| compound | symmetry | case | method | result |
|---|---|---|---|---|
| Ga3AlSb4 | Amm2 | +2.4% uniaxial strain along [001] | LDA | softest optical mode frequency at q = 0 (negative if unstable) 40.41 cm^-1 |
| HfZrMo2Si2 | I4mm | - | HSE06 | softest optical mode frequency at q = 0 (negative if unstable) 118.8 cm^-1 |
| NaK₂I₃ | I4/mmm, tetragonal | - | PET-MAD-S 1.6 (machine-learned potential) | softest optical mode frequency at q = 0 (negative if unstable) 29.66 cm^-1 |
| Na₂GeN₂ | I4/mmm, tetragonal | +0.75% biaxial strain in the (100) plane | r2SCAN | softest optical mode frequency at q = 0 (negative if unstable) 102.8 cm^-1 |
| SiN₂ | Pa3̄, cubic | +1.5% uniaxial strain along [110] | PBEsol | softest optical mode frequency at q = 0 (negative if unstable) 395.6 cm^-1; mean electronic dielectric constant ε_∞ 5.623; static refractive index n(0) averaged over directions 2.371 |
| Li₂TlAsI₆ | R3̄, rhombohedral | - | r2SCAN | softest optical mode frequency at q = 0 (negative if unstable) 30.90 cm^-1 |
| Zr₂VIn₃ | R3̄m, rhombohedral | on the lattice of Zr2VAl3 | HSE06 | softest optical mode frequency at q = 0 (negative if unstable) 49.68 cm^-1 |
| CaAgZnSi₂ | I4̄m2, tetragonal | +3% biaxial strain in the (001) plane, other dimensions held | HSEsol | softest optical mode frequency at q = 0 (negative if unstable) 79.80 cm^-1 |
| Pd₉Ni₂Au | P4/mmm, tetragonal | - | EAM (force field) | softest optical mode frequency at q = 0 (negative if unstable) 63.76 cm^-1 |
| Ti₅Cu | Cmmm, orthorhombic | - | r2SCAN | softest optical mode frequency at q = 0 (negative if unstable) 122.3 cm^-1 |
| AlNbO₄ | Pnc2, orthorhombic | +2.4% uniaxial strain along [100] | SevenNet-0 (machine-learned potential) | softest optical mode frequency at q = 0 (negative if unstable) 116.9 cm^-1 |
| CsCdBiCl₆ | P312, trigonal | on the lattice of TlCdBiCl6 | PET-OMAD-S (machine-learned potential) | softest optical mode frequency at q = 0 (negative if unstable) -27.71 cm^-1 |
| kesterite Cu₂CdGeS₄ | I4̄, tetragonal | - | rev-vdW-DF2 | softest optical mode frequency at q = 0 (negative if unstable) 51.59 cm^-1 |
| Mg3Y | Pm-3m | - | WC | softest optical mode frequency at q = 0 (negative if unstable) 163.9 cm^-1 |
| Nb2VMn3 | P4/mmm | +3% biaxial strain in the (110) plane, other dimensions held | MACE-MPA-0 (machine-learned potential) | softest optical mode frequency at q = 0 (negative if unstable) 74.27 cm^-1 |
| K₂CdBr₂Cl₂ | C2/m, monoclinic | -0.75% biaxial strain in the (001) plane | HSE06 | softest optical mode frequency at q = 0 (negative if unstable) 47.39 cm^-1 |
| ordered Ta₁.₅Nb₀.₅C | Pm, monoclinic | - | PBEsol | softest optical mode frequency at q = 0 (negative if unstable) 133.3 cm^-1; dimensionless electron–phonon coupling λ_el-ph 0.182; electronic mean free path ℓ at room temperature 15.89 nm |
| ZrPtPb | F-43m | - | PET-OMat-S (machine-learned potential) | softest optical mode frequency at q = 0 (negative if unstable) 136.6 cm^-1; average lattice thermal conductivity at room temperature 10.44 W/mK; isotropic average of the lattice thermal conductivity tensor at room temperature in the absence of isotopic disorder 10.54 W/mK |
| PbSb₂SnO₆ | R3, rhombohedral | - | MACE-MPA-0+D3(BJ) (machine-learned potential) | softest optical mode frequency at q = 0 (negative if unstable) 45.73 cm^-1 |
| ScSn₂ | Cmcm, orthorhombic | - | HSE06 | softest optical mode frequency at q = 0 (negative if unstable) 59.03 cm^-1 |
| KSc₂BiO₆ | R3, rhombohedral | at 8 GPa | r2SCAN+D3(BJ) | softest optical mode frequency at q = 0 (negative if unstable) 141.7 cm^-1; mean electronic dielectric constant ε_∞ 4.590; static refractive index n(0) averaged over directions 2.142 |
| YNbO₄ | F4̄3m, cubic | - | SevenNet-0+D3(BJ) (machine-learned potential) | softest optical mode frequency at q = 0 (negative if unstable) -63.13 cm^-1 |
| MoIr | P6̄m2, hexagonal | - | HSE06 | softest optical mode frequency at q = 0 (negative if unstable) 166.0 cm^-1 |
| Sn₃PtS₆Se₂ | P3m1, trigonal | -1.2% uniaxial strain along [11-20] | r2SCAN+D3(BJ) | softest optical mode frequency at q = 0 (negative if unstable) 15.74 cm^-1 |